Computed values

Crystal; Symmetry; System; Method; Remark; Result
C2/m CuAl(11-2) on F-43m YNiSb(110); -; -; r2SCAN+rVV10 with HSE06 band edges; this method failed a lab check: a barrier's change between two metals on one substrate; "electron barrier 0.09 eV; hole barrier 0.31 eV"
Sn3Te2Se; No. 164; (10-10) facet, half a plane of SnSe termination above SnTe; r2SCAN+rVV10; -; tensile surface stress averaged over directions 0.1 N/m
Tb2DyYN4; No. 10; -; r2SCAN shifted to the HSE06 gap; 4f levels left out; "theoretical onset above band gap 0.30 eV; onset of direct absorption at 10 per μm 1.32 eV; direct absorption at 589 nm 21 per μm; efficiency of an ideal solar cell 0.5 μm thick by direct absorption 22.7 %"
SrIr2O6; P-31m; -; HSE06; -; theoretical band gap 0.00 eV